Computed values

Sc2InN3 in C2/c; r2SCAN; minimum optical phonon frequency ω_min at the Γ point (imaginary modes negative): 135.7 cm⁻¹; direction-averaged lattice contribution to the thermal conductivity at 300 K: 11.74 W/(m K); lattice thermal conductivity (κxx + κyy + κzz)/3 at 300 K with one isotope per element: 11.75 W/(m K)
tetragonal La₅S₈ in No. 82; r²SCAN+rVV10; volume: 26 Å³/atom
Ca2AuBi in Fm-3m; r²SCAN+rVV10; Ca–Au nearest-neighbor distance: 3.26 angstrom; Ca–Bi nearest-neighbor distance: 3.26 angstrom
trigonal ordered Si₀.₄₃₇₅Ge₀.₅₆₂₅ in No. 156, +0.8% [0001] uniaxial strain; r²SCAN+SOC; volume: 22 Å³/atom
monoclinic cobalt disulphide in No. 12; r2SCAN; 3d-projected local density of states at the Fermi level per eV per cobalt atom: 0.29; 3p-projected local density of states at the Fermi level per eV per sulfur atom: 0.13
trigonal Cs₂LaLuS₄ in No. 164; r²SCAN+rVV10; energy above hull (E_hull): 28 meV per atom; atomization energy per atom: 4.97 eV/atom; D_calc: 4.94 g cm⁻³
orthorhombic AgAu₃In₄O₈ in No. 44; HLE17; CBM effective mass: 0.37 m0
ZnGeN2 in P21/c, (100) surface, ending in Zn over N, from the bulk band edges; r2SCAN; surface ionization potential (IP): 5.6 eV
orthorhombic ordered Cd₀.₇₅Zn₀.₂₅O in No. 31, Cd interstitial; r²SCAN with HSE06 band edges (remark: further charges may be stable); charge-state transition level (2+/+) referenced to the VBM: 1.26 eV; charge-state transition level (2+/+) under the CBM: 0.05 eV; charge-state transition level (+/0) referenced to the VBM: 1.29 eV; charge-state transition level (+/0) under the CBM: 0.01 eV
TaB/H-terminated diamond(111); r²SCAN with HSE06 band edges (remark: this method failed its lab check); electron barrier height: 4.47 eV; hole barrier height: 0.82 eV
Sr6Se5S in C2/m; r²SCAN+rVV10; energy above hull (E_hull): 4 meV per atom; atomization energy per atom: 4.75 eV/atom; D_calc: 4.41 g cm⁻³
orthorhombic Ti₆InBi in No. 38; r2SCAN; average QTAIM charge of Ti: 0.52 e; average QTAIM charge of In: -1.52 e; average QTAIM charge of Bi: -1.62 e